Simulation summary

crystal  space group  system  functional  remark  Seebeck coefficient S at T = 600 K and doping concentration 1e+18 cm⁻³ [μV K⁻¹]  Seebeck coefficient S at T = 600 K and doping concentration 1e+19 cm⁻³ [μV K⁻¹]  Seebeck coefficient S at T = 600 K and doping concentration 1e+20 cm⁻³ [μV K⁻¹]  Seebeck coefficient S at T = 600 K and doping concentration 1e+21 cm⁻³ [μV K⁻¹]
Ba$_2$SnOF$_6$  Cc  hole transport  r²SCAN + SOC  The holes are so heavy that they may hop rather than move in bands, which the calculation assumes  760  561  362  158
tetragonal calcium titanate  I4/mcm  hole transport  HSE06 + SOC  -  812  614  416  222
Ca$_6$TeSe$_5$  C2/m  electrons as charge carriers  r²SCAN + SOC  -  -584  -387  -197  -57
C$_2$H$_4$N$_8$O$_2$Rb$_2$  P2$_1$/c  electrons as charge carriers  r²SCAN + SOC  The electrons are so heavy that they may hop rather than move in bands, which the calculation assumes  -747  -549  -350  -148
Ba$_2$MgH$_6$  P$\bar{3}$m1  electrons as charge carriers  HSE06 + SOC  -  -616  -420  -238  -99
ordered Mg$_{0.5}$Cd$_{0.5}$Te  Pmc2$_1$  hole transport  HSE06 + SOC  -  602  405  216  69
IrSbSe  Pca2$_1$  hole transport  r²SCAN + SOC  The undoped crystal's own electrons and holes change the coefficient by 10 μV/K or more up to 10¹⁸ per cm³ at 900 K, and the second set's often at heavier doping and lower temperature too. Those values hang on the gap, and on giving electrons and holes the same relaxation time. r2SCAN usually makes a gap too narrow. HSE06 gives these bands a gap of 1.55 eV  722  524  328  145
Na3BiO(OH)4·2H2O  P-1  holes  r²SCAN + SOC  The holes are so heavy that they may hop rather than move in bands, which the calculation assumes  816  618  419  219